Simulation summary

According to r2SCAN with HSE06 band edges, a vacancy on the C sublattice (V_C) in LiCa2C3H (space group P4/mbm, no. 127) (Wyckoff 2d, x = 0, y = 0.5, z = 0) has a zero-phonon line energy E_ZPL for capture of an electron by the defect with charge +2 of 1.04 eV, a relaxation energy for electron capture in charge state +2 of 0.55 eV, a mean phonon energy Eph for capture of an electron by the +2 charge state of 106 meV, a lower bound on the Huang–Rhys factor S for electron capture in charge state +2 of 5.2 and a classical activation energy for non-radiative electron capture by a centre of charge +2 of 0.11 eV. According to r2SCAN with HSE06 band edges, P on the Cd site (P_Cd) in chalcopyrite cadmium germanium phosphide (space group I-42d, no. 122) has a ZPL energy for hole capture by the 0 charge state of 0.86 eV, a Franck–Condon shift for hole capture at charge 0 of 0.37 eV, a mean phonon energy ħω for hole capture at q = 0 of 22 meV, a S (Huang–Rhys, lower bound) for h⁺ capture at q = 0 of 16.8, a classical nonradiative hole-trapping barrier (defect charge 0 before capture) of 0.17 eV and a luminescence band maximum for radiative capture of a hole by the defect with charge 0 of 0.50 eV. At the r2SCAN with HSE06 band edges level, Pt vacancy in Ba3ZnPtO6 (space group R-3c) (remark: further charges may be stable) shows a zero-phonon line energy E_ZPL for capture of an electron by the defect with charge -3 of 2.72 eV, a relaxation energy for electron capture in charge state -3 of 0.78 eV, a mean phonon energy Eph for capture of an electron by the -3 charge state of 67 meV, a lower bound on the Huang–Rhys factor S for electron capture in charge state -3 of 11.7, a classical activation energy for non-radiative electron capture by a centre of charge -3 of 1.21 eV and an Eem (radiative e⁻ capture, initial charge -3) of 1.94 eV. According to r2SCAN with HSE06 band edges, a vacancy on the Fe sublattice (V_Fe) in iron arsenic sulfide (space group P2_1/c, no. 14) (remark: further charges may be stable) has a ZPL energy for hole capture by the 0 charge state of 0.74 eV, a Franck–Condon shift for hole capture at charge 0 of 0.13 eV, a mean phonon energy ħω for hole capture at q = 0 of 32 meV and a luminescence band maximum for radiative capture of a hole by the defect with charge 0 of 0.60 eV. At the r2SCAN with HSE06 band edges level, a substitutional Cl impurity at the O site (Cl_O) in holmium tantalate (space group C2/c, no. 15) (site (0.16, 0.29, 0.66), multiplicity 8, Wyckoff letter f) (remark: further charges may be stable) shows a ZPL energy for hole capture by the 0 charge state of 4.23 eV, a Franck–Condon shift for hole capture at charge 0 of 1.06 eV, a mean phonon energy ħω for hole capture at q = 0 of 65 meV, a S (Huang–Rhys, lower bound) for h⁺ capture at q = 0 of 16.3, a classical nonradiative hole-trapping barrier (defect charge 0 before capture) of 2.38 eV and a luminescence band maximum for radiative capture of a hole by the defect with charge 0 of 3.17 eV. At the HSE06 level, a substitutional Pm impurity at the Mg site (Pm_Mg) in magnesium niobate (space group Pbcn, no. 60) (remark: further charges may be stable) shows a ZPL energy for hole capture by the 0 charge state of 4.40 eV, a Franck–Condon shift for hole capture at charge 0 of 0.96 eV, a mean phonon energy ħω for hole capture at q = 0 of 82 meV, a S (Huang–Rhys, lower bound) for h⁺ capture at q = 0 of 11.6, a classical nonradiative hole-trapping barrier (defect charge 0 before capture) of 3.10 eV and a luminescence band maximum for radiative capture of a hole by the defect with charge 0 of 3.44 eV. According to r2SCAN+rVV10 with HSE06 band edges, a substitutional vanadium impurity at the Ga site in BaGa2Se4 (space group Cccm, no. 66) has a zero-phonon line energy E_ZPL for capture of an electron by the defect with charge +1 of 1.98 eV, a relaxation energy for electron capture in charge state +1 of 0.37 eV, a mean phonon energy Eph for capture of an electron by the +1 charge state of 23 meV, a lower bound on the Huang–Rhys factor S for electron capture in charge state +1 of 15.6, a classical activation energy for non-radiative electron capture by a centre of charge +1 of 1.79 eV and an Eem (radiative e⁻ capture, initial charge +1) of 1.62 eV. According to r2SCAN with HSE06 band edges, H at an interstitial site (H_i) in triclinic silver dimolybdate (remark: further charges may be stable) has a ZPL energy for hole capture by the 0 charge state of 2.27 eV, a Franck–Condon shift for hole capture at charge 0 of 0.66 eV, a mean phonon energy ħω for hole capture at q = 0 of 76 meV, a classical nonradiative hole-trapping barrier (defect charge 0 before capture) of 0.98 eV, a luminescence band maximum for radiative capture of a hole by the defect with charge 0 of 1.61 eV and a photoluminescence linewidth at 300 K for recombination of a valence-band hole with the defect in charge state 0 of 0.55 eV. According to r2SCAN with HSE06 band edges, Ta vacancy in β-TaON (space group P21/c) has a zero-phonon line energy E_ZPL for capture of an electron by the defect with charge -3 of 1.58 eV, a relaxation energy for electron capture in charge state -3 of 0.59 eV, a mean phonon energy Eph for capture of an electron by the -3 charge state of 52 meV, a lower bound on the Huang–Rhys factor S for electron capture in charge state -3 of 11.4, a classical activation energy for non-radiative electron capture by a centre of charge -3 of 0.42 eV and an Eem (radiative e⁻ capture, initial charge -3) of 0.99 eV. At the r2SCAN with HSE06 band edges level, the Cd self-interstitial (Cd_i) in cadmium cyanamide (space group R-3m, no. 166) (remark: further charges may be stable) shows a zero-phonon line energy E_ZPL for capture of an electron by the defect with charge +2 of 2.35 eV, a relaxation energy for electron capture in charge state +2 of 1.24 eV, a mean phonon energy Eph for capture of an electron by the +2 charge state of 36 meV, an Eem (radiative e⁻ capture, initial charge +2) of 1.10 eV and an emission linewidth at 300 K for electron capture by the +2 charge state of 0.64 eV. According to r2SCAN with HSE06 band edges, interstitial O in scheelite LuNbO4 (space group I41/a) has a zero-phonon line energy E_ZPL for capture of an electron by the defect with charge 0 of 2.69 eV and a classical activation energy for non-radiative electron capture by a centre of charge 0 of 0.02 eV. At the r2SCAN with HSE06 band edges level, a vacancy on the Te sublattice (V_Te) in Cu10Te4S13 (space group Cm, no. 8) (at (0.7, 0, 0.47), Wyckoff 2a) (remark: further charges may be stable) shows a zero-phonon line energy E_ZPL for capture of an electron by the defect with charge +1 of 0.70 eV, a relaxation energy for electron capture in charge state +1 of 0.09 eV, an Eem (radiative e⁻ capture, initial charge +1) of 0.61 eV and an emission linewidth at 300 K for electron capture by the +1 charge state of 0.16 eV.